tetragonal TiAg$_{5}$ in P4/mmm, no. 123, on the lattice of ZrAg5 / LDA (VWN) / density of states within about 0.2 eV of the Fermi level 0.757 states/eV per atom / largest spin moment on one atom 0.000 μB
triclinic Pr$_{2}$MoB$_{2}$O$_{9}$ in P-1, no. 2, substitutional Nb impurity at the Mo site / HSE06 (remark: 4f levels left out) / transition level above valence band (+2/+1) 1.10 eV / transition level below conduction band (+2/+1) 3.63 eV / transition level above valence band (+1/-1) 1.33 eV / transition level below conduction band (+1/-1) 3.41 eV
orthorhombic Mg$_{6}$Co$_{5}$Zn in Imma, no. 74 / PBEsol / volume 15 Å³ per atom
monoclinic SrZn$_{2}$(AsO$_{4}$)$_{2}$ in P2$_{1}$/c, no. 14, substitutional N impurity at the O site, site 4e at 0.28 0.63 0.0 / r2SCAN with HSE06 band edges / zero phonon line (hole capture at charge -1) 2.92 eV / relaxation energy (hole capture at charge -1) 1.15 eV / mean phonon energy (hole capture at charge -1) 55 meV / classical barrier to nonradiative capture (hole capture at charge -1) 0.68 eV / emission peak if radiative (hole capture at charge -1) 1.77 eV / emission width at 300 K (hole capture at charge -1) 0.67 eV
HgS$_{1-x}$Te$_{x}$ (x = 0.262) in P3$_{2}$21, no. 154, configurationally random alloy / r2SCAN+rVV10 / mean nearest neighbour distances (Hg–S) 2.40 Å / mean nearest neighbour distances (Hg–Te) 2.66 Å
Ca3GeSe4 in Pmm2 / r2SCAN+rVV10 (remark: without LO-TO splitting) / top optical phonon 214 cm⁻¹
trigonal V$_{4}$CP$_{2}$N in P-3m1, no. 164 / r²SCAN / absorption of a small sphere in water (400 to 700 nm) 13 μm²/μm³ / absorption of a small sphere in water (700 to 1350 nm) 5.3 μm²/μm³
tetragonal LaSc$_{5}$Al$_{4}$ in P4/mmm, no. 123 / r²SCAN / colour CIELAB (L*) 83 / colour CIELAB (a*) -1 / colour CIELAB (b*) 3 / colour CIELAB (C*) 3